Calculated properties

Crystal & Symmetry & Case & experimental value & Method & Remark & Result \\
\hline
ClFO$_{2}$W & Cc & - & - & r2SCAN+D4 & - & exfoliation energy normalised by in-plane area 9.9 meV Å⁻²; isolated-layer ionization energy IE (work function if metallic) 8.917 eV; 2D magnetization M$_{2D}$ of a freestanding layer 0 μB per nm²; theoretical monolayer E$_{g}$,dir − E$_{g}$ 0.16 eV; theoretical band gap increase from bulk to freestanding monolayer 0.01 eV \\
Ge$_{3}$Rh$_{2}$Y$_{3}$ & Cmcm & - & - & r2SCAN meta-GGA & - & average partial charge on yttrium by Bader partitioning 1.68 e; average partial charge on rhodium by Bader partitioning -1.22 e; average partial charge on germanium by Bader partitioning -0.87 e \\
AsGe$_{11}$Pt$_{18}$ & Amm2 & - & - & BEEF-vdW & - & electronic density of states near the Fermi level (within about 0.4 eV) 0.391 states/eV per atom \\
YSi2 & P6/mmm & +0.8% uniaxial strain along [0001] & - & MN12-SX & - & electronic density of states near the Fermi level (within about 0.2 eV) 0.576 states/eV per atom; Fermi velocity averaged over the Fermi surface 7.110 10⁵ m/s \\
AsCdPSi & Cc & - & - & r2SCAN meta-GGA & - & refractive index n for polarisation along θ = 17° from z, φ = 180° from x 3.201; refractive index n$_{b}$ (E ∥ b) 3.246; refractive index n for polarisation along θ = 73° from z, φ = 0° from x 3.250 \\
N$_{4}$TaZr$_{4}$ & I4/m & (001) slab, 6.9 Å slab & - & optPBE-vdW & - & electronic density of states near the Fermi level (within about 0.2 eV) 0.520 states/eV per atom \\
Li$_{3}$MnN$_{3}$Sr & R$\bar{3}$ & - & - & r2SCAN+SOC & - & orbital contribution to the Mn magnetic moment with spins oriented along the c axis -0.011 μ_B; m$_{L}$(Mn) with spins along the a direction -0.010 μ_B \\
AgCuSnTe$_{4}$Zn & I$\bar{4}$ & substitutional lithium on the zinc site (Li$_{Zn}$), at the allowed chemical potentials that minimize its formation energy & - & r2SCAN+rVV10 with HSE06 band edges & - & defect formation energy at the valence band maximum (q = 0) 0.31 eV; defect formation energy at the valence band maximum (q = -1) 0.37 eV \\
Ca2NbO4 & Pbam & (121) surface & - & r2SCAN meta-GGA & may be polar & γ$_{surf}$ 1.02 J/m2 \\
Hg$_{2}$InLiS$_{4}$ & I$\bar{4}$ & - & - & r2SCAN meta-GGA & - & E$_{form}$ -0.67 eV atom⁻¹ \\
ScTiRu6B & F-43m & - & - & PBEsol+DMFT & - & maximum long-time d-shell magnetic moment in the paramagnetic phase 0.154 μ_B; largest instantaneous d-shell moment m$_{inst}$ 1.566 μ_B; m*/m$_{band}$ 1.187 \\
BaLa$_{2}$MgO$_{5}$ & Immm & electrons in the conduction band & - & r2SCAN+SOC & - & 900 K Seebeck coefficient when doped to 1e+18 carriers per cubic centimeter -656 uV/K; 900 K Seebeck coefficient when doped to 1e+19 carriers per cubic centimeter -458 uV/K; 900 K Seebeck coefficient when doped to 1e+20 carriers per cubic centimeter -266 uV/K; 900 K Seebeck coefficient when doped to 1e+21 carriers per cubic centimeter -107 uV/K \\
Al$_{2}$HfPd$_{4}$Zr & P$\bar{6}$m2 & - & - & r2SCAN meta-GGA & - & CIELAB lightness L* 70; redness (a*) -4; b* coordinate in CIELAB colour space -8; C* value in CIELAB color space 9 \\
neptunia & Fm$\bar{3}$m & - & formation enthalpy -1074 kJ/mol (fluorite, 298 K, combustion calorimetry) & r2SCAN+U & - & E$_{form}$ -3.66 eV atom⁻¹ \\
DyMo$_{6}$S$_{8}$ Chevrel phase & - & (01$\bar{1}$2) slab, terminated by S over half a layer of S and Mo & - & r2SCAN meta-GGA & - & change in distance of the outermost S atoms from the slab midplane on relaxation 0.12 Å \\
Chevrel phase InMo$_{6}$Se$_{8}$ & - & - & - & r2SCAN meta-GGA & - & bulk resistivity times mean free path along the axis where the product is largest 45.2 ×10⁻¹⁶ Ω m² \\